{"compound": "CaAs2N4", "space_group": "Cc", "method": "PET-OMat-S (machine-learned potential)", "unit-cell volume (Z = 4) [Å³]": 402.6}
{"compound": "monoclinic Zr4N3", "space_group": "C2/m", "method": "r²SCAN", "unit-cell volume [Å³]": 194.2, "number of atoms in the cell": 14}
{"compound": "CaIrH6", "space_group": "R3m", "method": "r²SCAN", "unit-cell volume (hexagonal axes) [Å³]": 268.6, "number of formula units Z": 3}
{"compound": "monoclinic AlGaInP3", "space_group": "Cm", "method": "r²SCAN", "unit-cell volume [Å³]": 263.9, "number of atoms in the cell": 12}
{"compound": "ScSb3Se4S2", "space_group": "Pm", "method": "MACE-MPA-0+D3(BJ) (machine-learned potential)", "unit-cell volume (10 atoms) [Å³]": 249.5}
{"compound": "hexagonal Au2Cr", "space_group": "P63/mmc", "method": "SevenNet-l3i5 (machine-learned potential)", "remark": "not the ground state; doubtful: it relaxed to a cell whose proportions differ from the given one's by over 8%", "unit-cell volume (Z = 2) [Å³]": 96.60}
{"compound": "tetragonal PdRb2H2", "space_group": "I4/mmm", "method": "MACE-MPA-0 (machine-learned potential)", "unit-cell volume (Z = 2) [Å³]": 239.2, "volume per atom [Å³]": 23.92}
{"compound": "ilmenite nickel(II) titanate", "method": "PET-OMATPES (a learned potential that was trained on r2SCAN), at its own relaxed structure and not DFT's", "unit-cell volume (hexagonal axes) [Å³]": 300.6, "number of formula units Z": 6}